Simulation summary

Sr2FeNbO6 (P4/mmm) | optB86b-vdW (remark: other calculations of this phase find no net moment) | net magnetisation: 3.55 μB per formula unit